Task: estimate the DFT (r2SCAN) result for Ru6PdP4 (P-6m2).
Answer: n(Ru 4d) per atom summed over filled states 7.3, occupied Ru 4d band centre relative to E_F -2.75 eV, n(Pd 4d) per atom summed over filled states 9.3, occupied Pd 4d band centre relative to E_F -2.33 eV, n(P 3p) per atom summed over filled states 3.3 and occupied P 3p band centre relative to E_F -5.14 eV

Q: What does DFT (r2SCAN) give for AuPt4Sb3Sr2 (#115)?
A: The n(Sb 5p) per atom summed over filled states is 3.7 and the occupied Sb 5p band centre relative to E_F is -3.92 eV.

Task: estimate the DFT (r2SCAN) result for Pd5AuSn4 (Immm).
Answer: n(Pd 4d) per atom summed over filled states 9.4, occupied Pd 4d band centre relative to E_F -3.23 eV, n(Au 5d) per atom summed over filled states 9.7, occupied Au 5d band centre relative to E_F -4.74 eV, n(Sn 5s) per atom summed over filled states 1.5 and occupied Sn 5s band centre relative to E_F -7.56 eV

Q: What does r²SCAN+rVV10 give for Rb2Se6U2Zr (#12)?
A: The n(Rb 4p) per atom summed over filled states is 6.0, the occupied Rb 4p band centre relative to E_F is -12.30 eV, the n(U 6d) per atom summed over filled states is 2.1, the n(U 5f) per atom summed over filled states is 3.1, the occupied U 5f band centre relative to E_F is -0.68 eV and the n(Zr 4d) per atom summed over filled states is 2.6.